| Formula | Symmetry | System | Theory | Result |
|---|---|---|---|---|
| HfTi2Ga2(100) slab | P4/mbm | 10.8-Å-thick slab | HISS | computed band gap 0.00 eV |
| Zr2WSe7 | Pm | - | r2SCAN+rVV10 | energy of formation -1.10 eV/atom |
| chalcopyrite copper iron disulfide(110) slab | - | outermost layer CuFeS2, subsurface CuFeS2, from the bulk band edges | r2SCAN | surface electron affinity 5.58 eV |
| BaV8O21 | P-1 | - | r2SCAN | nearest neighbours (V–O) 1.57 Å; nearest neighbours (Ba–O) 2.78 Å |
| NaCoZr2F11 | C2/m | - | r2SCAN+U | mean field temperature 1.8 K; Curie Weiss temperature -1.9 K |
| Ba2Ni2Ga3 | C2/m | - | r2SCAN | mean Bader basin volume (Ba) 27.5 Å³; mean Bader basin volume (Ni) 17.6 Å³; mean Bader basin volume (Ga) 20.7 Å³ |
| W2Ru3Ag3 | Amm2 | - | PET-OMAD-S (machine-learned potential) | bulk modulus 200 GPa |
| Ag2HgAuCl6 | P1 | - | r2SCAN+rVV10 shifted to the HSE06 gap | refractive index at long wavelengths 2.18; electronic permittivity 4.76; refractive index at 589 nm 2.23; birefringence at long wavelengths 0.293; birefringence at 589 nm 0.342; onset of direct absorption at 1 per μm 1.59 eV |
| Rb3NpF6 | C2 | - | r2SCAN | site moments (Np) 3.40 μB |
| HfTi | Pm-3m | double counting: fixed, bands: pbesol, kelvin: 600 | PBEsol+DMFT at 600 K with a fixed double counting, paramagnetic | paramagnet's gap by DMFT 0.0 eV; mass enhancement by DMFT 1.27; electronic heat capacity coefficient γ by DMFT, per formula unit 12.1 mJ/(mol K²); paramagnet's largest lasting local moment along one axis by DMFT 0.48 μB; largest instantaneous local moment along one axis by DMFT 1.71 μB |
| Co(OH)Cl | P63mc | - | r2SCAN+U+rVV10 | computed band gap 3.45 eV |
| Sb2Se2S | R-3m | Ca_Sb defect | the study of a defect (r2SCAN+rVV10, against HSE06's band edges) | defect's formation energy in mid-gap, under the growth that favours it -0.04 eV |